Calculated properties

| Formula | Symmetry | Functional | Remark | Net moment [μB/formula unit] |
|---|---|---|---|---|
| HgMn$_{6}$Te$_{7}$ | I-4m2 | MS1 | another spin order may be lower | 30.00 |
| Cr$_{8}$B | Pmmn | r2SCAN meta-GGA | - | 0.00 |
| Pb$_{2}$BeF$_{6}$ | C2/c | HSE06 hybrid DFT | - | 0.00 |
| copper(I) tetrathiomolybdate | I-42m | DFT (PBE) | - | 0.00 |